Compound	Space group	Theory	Result
rhombohedral AuCu$_2$Ti$_2$Zn$_2$	R$\bar{3}$m	r2SCAN	unit-cell volume (hexagonal axes) 299.5 Å³; number of formula units Z 3
orthorhombic Co$_2$LaP	Cmmm	PBEsol	conventional cell volume 248.6 Å³; number of atoms in the cell 16
monoclinic Br$_4$GeMn	C2/m	r2SCAN+rVV10	unit-cell volume 335.6 Å³; number of atoms in the cell 12
RhO2	I41/amd	MACE-MPA-0 (machine-learned potential)	unit cell volume 151.2 Å³; number of atoms in the cell 12
orthorhombic AgGaSc	Amm2	r2SCAN+rVV10	conventional cell volume (Z = 2) 108.9 Å³
cubic magnesium silicide	-	PBE	unit cell volume (12 atoms) 258.8 Å³
trigonal GeSeSn$_2$Te$_2$	P3m1	LDA	conventional cell volume (Z = 1) 165.2 Å³
hexagonal Al$_5$Nb	P6$_3$22	PET-OMAD-S (machine-learned potential)	unit-cell volume 191.0 Å³; number of formula units Z 2